Simulation summary

With DFT (LDA), we obtain for Ir3Ge (Fm-3m) (remark: without LO-TO splitting) a maximum zone-center phonon frequency (no LO-TO splitting) of 151 cm-1.
Calculations on intermetallic FeRh₂Pt₅ (Fmmm) with DFT-r2SCAN yield a compression modulus of 245 GPa.
Calculations on intermetallic Ba₂Au₄Zn₃Bi (P-4m2) with DFT-r2SCAN yield a Ba 5d partial density of states at the Fermi level per eV per Ba atom of 0.62, an Au 5d partial density of states at the Fermi level per eV per Au atom of 0.077, a Zn 3d partial density of states at the Fermi level per eV per Zn atom of 0.005, a Bi 6s partial density of states at the Fermi level per eV per Bi atom of 0.044 and a Bi 6p partial density of states at the Fermi level per eV per Bi atom of 0.69.
Calculations on SrMoO₃(HAsO₄)·H₂O (C2/c) with DFT-r2SCAN yield a number of 4p electrons per arsenic atom in filled states of 1.2, an occupied As 4p band center relative to the valence band maximum of -4.90 eV, a number of 2p electrons per oxygen atom in filled states of 4.9 and an occupied O 2p band center relative to the valence band maximum of -2.46 eV.